First-principles data

[r²SCAN+rVV10 with HSE06 band edges] 2H-molybdenum disulfide (P6_3/mmc), Be atom occupying a Mo lattice site, defect formation energy minimized over growth conditions (remark: further charges may be stable): E_f(q = +2, E_F = E_VBM) = 4.88 eV, E_f(q = +1, E_F = E_VBM) = 4.62 eV, E_f(q = 0, E_F = E_VBM) = 4.27 eV, E_f(q = -1, E_F = E_VBM) = 4.70 eV, E_f(q = -2, E_F = E_VBM) = 5.84 eV